| crystal | space group | method | result |
|---|---|---|---|
| AuNb | #67 | DFT (r2SCAN) | electric field gradient V_zz at Nb 2.96 ×10²¹ V/m²; magnitude of C_Q(Nb) 22.9 MHz; frequency of the uppermost Nb NQR line 3.82 MHz |
| AmRa2K3O6 | #12 | DFT (r2SCAN) | electric field gradient V_zz at Ra 43.5 ×10²¹ V/m²; quadrupole asymmetry parameter for radium 0.21 |
| FeBa2TeO6 | #139 | r2SCAN+U | electric field gradient V_zz at Te 6.11 ×10²¹ V/m²; quadrupole asymmetry parameter for tellurium 0.00 |
| SrNi12Si6 | R-3m | DFT (r2SCAN) | electric field gradient V_zz at Sr -2.51 ×10²¹ V/m²; quadrupole asymmetry parameter for strontium 0.00; magnitude of C_Q(Sr) 18.5 MHz; frequency of the uppermost Sr NQR line 3.09 MHz; electric field gradient V_zz at Si 2.43 ×10²¹ V/m²; quadrupole asymmetry parameter for silicon 0.35 |
| CsGeB3O7 | #33 | DFT (r2SCAN) | electric field gradient V_zz at Cs -4.93 ×10²¹ V/m²; quadrupole asymmetry parameter for cesium 0.36; magnitude of C_Q(Cs) 0.409 MHz; frequency of the uppermost Cs NQR line 0.086 MHz; electric field gradient V_zz at Ge -5.94 ×10²¹ V/m²; quadrupole asymmetry parameter for germanium 0.74 |
| Ag2Na | #227 | DFT (r2SCAN) | electric field gradient V_zz at Na 0.00 ×10²¹ V/m²; electric field gradient V_zz at Ag -11.2 ×10²¹ V/m²; quadrupole asymmetry parameter for silver 0.00 |
| Au12Ag6Pt | #148 | DFT (r2SCAN) | electric field gradient V_zz at Ag -1.83 ×10²¹ V/m²; quadrupole asymmetry parameter for silver 0.84 |
| Ca3K2I8 | #12 | r2SCAN+rVV10 | electric field gradient V_zz at K -0.93 ×10²¹ V/m²; quadrupole asymmetry parameter for potassium 0.18; magnitude of C_Q(K) 1.36 MHz; frequency of the uppermost K NQR line 0.683 MHz |
| Ca2MnTa2O8 | C2/c | r2SCAN+U | electric field gradient V_zz at Ca 4.23 ×10²¹ V/m²; quadrupole asymmetry parameter for calcium 0.75; magnitude of C_Q(Ca) 4.17 MHz; frequency of the uppermost Ca NQR line 0.839 MHz; electric field gradient V_zz at Mn -4.35 ×10²¹ V/m²; quadrupole asymmetry parameter for manganese 0.28 |
| TiTeSe4 | #12 | r2SCAN+rVV10 | electric field gradient V_zz at Ti -1.24 ×10²¹ V/m²; quadrupole asymmetry parameter for titanium 0.56; magnitude of C_Q(Ti) 7.40 MHz; frequency of the uppermost Ti NQR line 1.53 MHz; electric field gradient V_zz at Te 7.15 ×10²¹ V/m²; quadrupole asymmetry parameter for tellurium 0.02 |
| IrRh2Rb3Se6 | #12 | DFT (r2SCAN) | electric field gradient V_zz at Rh 1.82 ×10²¹ V/m²; quadrupole asymmetry parameter for rhodium 0.00 |
| MgZn2Br6·6H2O | Immm | r2SCAN+rVV10 | electric field gradient V_zz at Mg 0.47 ×10²¹ V/m²; quadrupole asymmetry parameter for magnesium 0.94; magnitude of C_Q(Mg) 2.26 MHz; frequency of the uppermost Mg NQR line 0.603 MHz; electric field gradient V_zz at Zn 2.49 ×10²¹ V/m²; quadrupole asymmetry parameter for zinc 0.24 |